Computed values

Sr3WO6 (P21/c, #14); DFT-r2SCAN; volume of the conventional unit cell 295.0 Å³; number of formula units Z 2
K4MnZnTe4 (I222, #23); PET-OMat-S (machine-learned potential); volume of the conventional unit cell 742.3 Å³; number of formula units Z 2
Sc2Co3Ir3B4 (Cmmm); DFT-HSE06 (remark: doubtful: it relaxed to a cell whose proportions differ from the given one's by over 8%); volume of the conventional unit cell 276.0 Å³; number of atoms in the cell 24
Sr2Hf3Te2 (I4/mmm, #139); DFT-r2SCAN; volume of the conventional unit cell (28 atoms) 831.6 Å³; volume per atom 29.70 Å³
SnGe5Pb2 (R3m); PET-MAD-S 1.6 (machine-learned potential); volume of the conventional unit cell (hexagonal axes, 24 atoms) 692.0 Å³; volume per atom 28.83 Å³
Li2PtSi3 (R-3m); DFT-r2SCAN; volume of the conventional unit cell (hexagonal axes) 265.1 Å³; number of atoms in the cell 18
CuAlAs2P2 (C2, #5); MACE-MPA-0 (machine-learned potential); volume of the conventional unit cell (12 atoms) 233.4 Å³
LaRuRhP2 (I-4m2, #119); DFT-r2SCAN; volume of the conventional unit cell 179.0 Å³; number of atoms in the cell 10
Zr2NbBi (P4/mmm, #123); MACE-MPA-0 (machine-learned potential); volume of the conventional unit cell 88.92 Å³; number of atoms in the cell 4; volume per atom 22.23 Å³
Fe2W2O9 (Cmc21); DFT-HSE06; volume of the conventional unit cell (52 atoms) 749.3 Å³; volume per atom 14.41 Å³
Hf3Sn2S5Se5 (P3m1, #156); HSE06+D3(BJ); volume of the conventional unit cell (15 atoms) 341.2 Å³
Ni7PdAl2 (P4/m, #83); DFT-r2SCAN; volume of the conventional unit cell (Z = 2) 227.6 Å³
GaO (Immm, #71); MACE-MPA-0 (machine-learned potential); volume of the conventional unit cell 108.0 Å³; number of atoms in the cell 8
Li3SbS3 (R3m); DFT-r2SCAN; volume of the conventional unit cell (hexagonal axes, 21 atoms) 419.6 Å³
YAl (Pm-3m); DFT-r2SCAN; volume of the conventional unit cell (Z = 1) 46.72 Å³
TaNbC2 (P-6m2); DFT-PBEsol; volume of the conventional unit cell (4 atoms) 51.55 Å³; volume per atom 12.89 Å³
Ti3Sn (Fm-3m, #225); DFT-r2SCAN; volume of the conventional unit cell 287.1 Å³; number of atoms in the cell 16
ScYO2 (R-3m, #166); DFT-r2SCAN; volume of the conventional unit cell (hexagonal axes) 187.8 Å³; number of atoms in the cell 12
RhNiSi3Ge (Cm, #8); DFT-r2SCAN; volume of the conventional unit cell (12 atoms) 173.9 Å³
Y7Ni2TeSe (Imm2, #44); DFT-PBEsol; volume of the conventional unit cell 538.6 Å³; number of formula units Z 2
Zr4Nb4Si8Sb4Se3S (P4mm, #99); DFT-r2SCAN; volume of the conventional unit cell 438.7 Å³; number of atoms in the cell 24
ZrGe2SiO8 (Cmmm); DFT (LDA); volume of the conventional unit cell 229.8 Å³; number of atoms in the cell 24
HfNb2TiN2 (Pm, #6); r2SCAN+SOC; volume of the conventional unit cell 81.36 Å³; number of atoms in the cell 6
Pt4Ni5 (C2/m, #12); EAM (force field); volume of the conventional unit cell 222.3 Å³; number of atoms in the cell 18; volume per atom 12.35 Å³
Zn2SiO4-III; rigid-ion Morse (force field); volume of the conventional unit cell (28 atoms) 339.8 Å³
HfCu4Al3 (P4/mmm, #123); PET-OMat-S (machine-learned potential); volume of the conventional unit cell (8 atoms) 113.5 Å³; volume per atom 14.19 Å³
Mn2AlC2 (Cmmm, #65); DFT-PBE; volume of the conventional unit cell 90.93 Å³; number of atoms in the cell 10
Sn2TiS2Se4 (P-3m1); HSE06+D3(BJ); volume of the conventional unit cell (9 atoms) 201.8 Å³
CuFeCl4 (Cmcm); r2SCAN+rVV10; volume of the conventional unit cell 492.2 Å³; number of atoms in the cell 24
Ti15TeO32 (Fmm2, #42); DFT-r2SCAN; volume of the conventional unit cell 2037 Å³; number of atoms in the cell 192
GaAl3P2As2 (R3m, #160); AM05; volume of the conventional unit cell (hexagonal axes) 519.8 Å³; number of formula units Z 3; volume per atom 21.66 Å³
CsCdIn2As3 (P42/mmc, #131); DFT-r2SCAN; volume of the conventional unit cell 435.7 Å³; number of formula units Z 2